Computed values

With DFT-r2SCAN, we obtain for rhombohedral InGa₂BP₄ (R3m, no. 160) a unit cell volume (hexagonal axes) of 465.6 Å³, a number of atoms in the cell of 24 and a volume per atom of 19.40 Å³.

With DFT-PBEsol, we obtain for cubic LiAu₂F₄ (Fd3̄m, no. 227) a unit-cell volume of 785.1 Å³, a number of atoms in the cell of 56 and a volume per atom of 14.02 Å³.

With DFT-r2SCAN, we obtain for CoPd3Si8 (Pm-3m) a volume of the conventional unit cell of 178.9 Å³ and a number of formula units Z of 1.

With DFT-HSE06, we obtain for monoclinic Ba₂Sc₂Au₂Te₅Se (Pm, no. 6) a volume of the unit cell of 363.6 Å³ and a number of formula units Z of 1.

Calculations on Ta4WMo3 (C2/m) with DFT-PBEsol yield a volume of the unit cell of 522.2 Å³ and a number of formula units Z of 4.

With DFT-PBE, we obtain for trigonal BeMgO₂ (P3m1, no. 156) a volume of the conventional unit cell (Z = 1) of 38.58 Å³ and a volume per atom of 9.646 Å³.

Calculations on tetragonal NaLi₃Se₂ (P4̄m2, no. 115) with DFT-r2SCAN yield a cell volume of 119.7 Å³, a number of formula units Z of 1 and a volume per atom of 19.95 Å³.

With DFT-PBE, we obtain for cubic YTiO₃ (Pm3̄m, no. 221) a unit-cell volume of 58.68 Å³, a number of atoms in the cell of 5 and a volume per atom of 11.74 Å³.

Calculations on YOs2GeP (I4mm) with HISS yield a unit cell volume of 163.8 Å³ and a number of formula units Z of 2.

With PET-OMat-S (machine-learned potential), we obtain for hexagonal Cd (P6/mmm, no. 191) (remark: doubtful: it relaxed to a cell whose proportions differ from the given one's by over 8%) a conventional cell volume of 73.15 Å³ and a number of atoms in the cell of 3.

Calculations on rhombohedral RbNa₂BiCl₆ (R3, no. 146) with r²SCAN+rVV10 yield a volume of the unit cell (hexagonal axes) of 857.7 Å³, a number of formula units Z of 3 and a volume per atom of 28.59 Å³.

With DFT-PBEsol, we obtain for cubic ordered Hg₀.₂₅Mg₀.₇₅Se (P4̄3m, no. 215) a cell volume V of 214.2 Å³ and a number of atoms in the cell of 8.

With r²SCAN+D3(BJ), we obtain for rhombohedral Bi₈S₉ (R3̄m, no. 166) a cell volume (hexagonal axes) of 1383 Å³, a number of atoms in the cell of 51 and a volume per atom of 27.11 Å³.

Calculations on CaSnO3 (P4/mbm) with MACE-MPA-0 (machine-learned potential) yield a volume of the conventional unit cell (Z = 2) of 130.1 Å³ and a volume per atom of 13.01 Å³.

Calculations on trigonal Ga₂AlSb₃ (P3m1, no. 156) with DFT-r2SCAN yield a unit cell volume (Z = 1) of 174.6 Å³ and a volume per atom of 29.09 Å³.

Calculations on monoclinic SrCa₅S₆ (C2/m, no. 12) with DFT-HSE06 yield a unit cell volume (24 atoms) of 572.7 Å³.

Calculations on FeF4 (Fdd2) with r²SCAN+U yield a unit-cell volume (40 atoms) of 481.6 Å³.

With DFT-PBEsol, we obtain for rhombohedral GaAlSb₂ (R3m, no. 160) a volume of the conventional unit cell (hexagonal axes) of 357.7 Å³ and a number of formula units Z of 3.

Calculations on triclinic Te₃SeO₁₂ (P1̄, no. 2) with MACE-MPA-0+D3(BJ) (machine-learned potential) yield a unit cell volume (16 atoms) of 185.6 Å³.

With DFT-PBEsol, we obtain for monoclinic GaAlAs₂ (P2₁/m, no. 11) a conventional cell volume of 186.2 Å³ and a number of formula units Z of 2.

Calculations on rhombohedral La₂PbSnO₆ (R3, no. 146) with SevenNet-0 (machine-learned potential) yield a conventional cell volume (hexagonal axes, Z = 3) of 508.0 Å³.

With DFT-r2SCAN, we obtain for rhombohedral BaPd₂Sn (R3̄m, no. 166) a cell volume (hexagonal axes, 12 atoms) of 311.7 Å³.

With r²SCAN+rVV10, we obtain for C2O5F2 (P41212) a unit cell volume (36 atoms) of 424.1 Å³.

With DFT-r2SCAN, we obtain for EuFe4P12 (Im-3) a volume of the conventional unit cell of 472.6 Å³ and a number of formula units Z of 2.

With r²SCAN+rVV10, we obtain for RbNa2Au3P2 (R-3m) a unit cell volume (hexagonal axes) of 558.0 Å³ and a number of formula units Z of 3.

Calculations on orthorhombic ordered Sn₀.₂₅Ge₀.₇₅ (Imm2, no. 44) with r²SCAN+D3(BJ) yield a cell volume of 406.8 Å³ and a number of atoms in the cell of 16.

With r²SCAN+rVV10, we obtain for tetragonal MnFe (P4/mmm, no. 123) (remark: doubtful) a unit cell volume of 20.18 Å³, a number of atoms in the cell of 2 and a volume per atom of 10.09 Å³.

With PBE+D3(BJ), we obtain for monoclinic SnSSe (P2/m, no. 10) (remark: doubtful) a unit cell volume (Z = 2) of 144.6 Å³ and a volume per atom of 24.10 Å³.

Calculations on tetragonal Hf₂GeSiO₈ (I4̄m2, no. 119) with MACE-MPA-0 (machine-learned potential) yield a unit cell volume of 274.5 Å³ and a number of formula units Z of 2.

With r²SCAN+U, we obtain for rhombohedral MnTiO₃ (R3c, no. 161) a unit cell volume (hexagonal axes) of 323.1 Å³ and a number of atoms in the cell of 30.

With DFT-HSE06, we obtain for BaCa2P2 (P-3m1) a cell volume of 154.2 Å³ and a number of formula units Z of 1.

With r²SCAN+rVV10, we obtain for trigonal BaSr₂As₂ (P3̄m1, no. 164) a conventional cell volume of 179.2 Å³ and a number of formula units Z of 1.